{"formula": "hexagonal Ti7Ni3", "sg": "P6_3mc", "xc": "r²SCAN+rVV10", "cell volume V (Z = 2) [Å³]": 300.8}
{"formula": "tetragonal Mg2GaVP4", "sg": "I-4", "xc": "optB88-vdW", "unit cell volume [Å³]": 363.7, "number of formula units Z": 2, "volume per atom [Å³]": 22.73}
{"formula": "tetragonal Mg7AlO7", "sg": "P4/mmm", "xc": "r2SCAN", "cell volume [Å³]": 148.9, "number of formula units Z": 1, "volume per atom [Å³]": 9.930}
{"formula": "tetragonal Ti2Bi", "sg": "I4/mmm", "xc": "HSE06", "unit cell volume (12 atoms) [Å³]": 240.1}
{"formula": "orthorhombic Sc2PdSi3", "sg": "Fmmm", "xc": "r2SCAN", "volume of the conventional unit cell [Å³]": 827.0, "number of atoms in the cell": 48, "volume per atom [Å³]": 17.23}
{"formula": "orthorhombic GaSiAs", "sg": "Imm2", "xc": "r²SCAN+rVV10", "cell volume [Å³]": 260.0, "number of formula units Z": 4}
{"formula": "rhombohedral GaTi2(PO4)3", "sg": "R-3c", "xc": "HSE06", "unit-cell volume (hexagonal axes) [Å³]": 1409, "number of formula units Z": 6, "volume per atom [Å³]": 13.05}
{"formula": "monoclinic tetrachlorostannane", "sg": "P2/c", "xc": "PET-MAD-S 1.6+D3(BJ) (machine-learned potential)", "unit cell volume [Å³]": 265.8, "number of formula units Z": 2, "volume per atom [Å³]": 26.58}